Computed values

Crystal, Symmetry, System, Functional, Remark, Calculated electronic band gap [eV]
RbKS, P42/mmc, -, HSE, -, 2.95
Sc2HfRu3Si3, Amm2, -, HSE, -, 0.00
C22H24Cl2N2O4, P-1, -, HSE, -, 2.63
PtAsTe, Pmn2_1, -, HISS, -, 0.00
Ag2NiFeF7, Imma, -, HSE, -, 2.53
HgZnTe2, P-4m2, +1.5% biaxial strain in the (001) plane, AM05, doubtful: the gap is so narrow that the bands may be crossed or inverted, 0.03
Tl3SbTe3, P213, -, DD-r²SCANH with spin-orbit coupling, -, 0.86
Na3Y2US6, C2/m, -, HSE, -, 1.19